First-principles data

crystal  space group  functional  remark  total spin moment [μB/formula unit]
CsBi(CO3)2  P-1  rev-vdW-DF2  -  0.00
hexagonal RuCo$_{3}$  P6$_{3}$/mmc  r²SCAN  -  6.5
tetragonal Ga$_{3}$CuV$_{4}$  P$\bar{4}$m2  r²SCAN  -  0.00
tetragonal HfScN$_{2}$  P4/mmm  r²SCAN  -  0.00
monoclinic W$_{15}$HfB$_{16}$  C2  r²SCAN  -  0.00
trigonal Cr$_{3}$SBr$_{4}$Cl$_{3}$  P3m1  r2SCAN+U+rVV10  -  9.00
tetragonal GaInCu$_{2}$S$_{4}$  I$\bar{4}$2m  r2SCANh  -  0.00
cubic AlFeLa$_{2}$O$_{6}$  Fm$\bar{3}$m  PBEsol+U  another spin order may be lower  5.0
Hf4FeP  P4/mcc  r²SCAN  -  0.86
CdSnGeAsP  P1  HSE06  -  0.00
tetragonal FeMnSb  P4/nmm  PBE  -  0.00
CsCl-type MnHg  Pm-3m  r²SCAN  -  0.00
Li3AgAu2Ga6O12  P-31m  r²SCAN  -  0.00
orthorhombic URa$_{2}$O$_{3}$N  Immm  r²SCAN  -  0.00
AlGdO$_{3}$ perovskite  Pnma  r²SCAN  -  0.00
orthorhombic AuCs$_{4}$Cl$_{3}$  Cmmm  r2SCAN+rVV10  -  0.00
rhombohedral HoOCl  R$\bar{3}$m  r2SCAN+rVV10  4f moments left out  0.00
Pr2O2Se  P-3m1  r2SCAN+rVV10  4f moments left out  0.00
monoclinic In$_{2}$Pd$_{2}$La  P2$_{1}$/m  MS2  -  0.00
tetragonal Co$_{2}$BaAs$_{2}$  I4/mmm  PBEsol  -  0.07
NdTaO4  P2/c  r²SCAN  4f moments left out  0.00
trigonal GdLaO$_{3}$  P3m1  r²SCAN  -  0.00
tetragonal Ga$_{2}$ZnSc  P4/mmm  r²SCAN  -  0.00
η-carbide-type Ir$_{2}$Ti$_{4}$O  -  r²SCAN  the magnetic order is undecided  0.6
rhombohedral Ni$_{3}$Mg$_{2}$O$_{8}$  R$\bar{3}$m  r2SCAN+U  -  0.00
CrZn3P4  R-3m  r2SCAN+rVV10  -  0.00
cubic GaTiCo$_{2}$  Fm$\bar{3}$m  BEEF-vdW  -  1.01
tetragonal Ni$_{8}$Ru  I4/mmm  PBEsol  -  5.58
orthorhombic InZnKCl$_{4}$  Pnma  r2SCAN+rVV10  -  0.00
tetragonal Al$_{8}$NiCu$_{7}$S$_{16}$  P$\bar{4}$m2  PBEsol  the magnetic order is undecided  1.00
MnIn17Mo3O36  P1  r²SCAN  the magnetic order is undecided  4.00
orthorhombic Zn$_{2}$CaO$_{3}$  Pnma  r²SCAN  -  0.00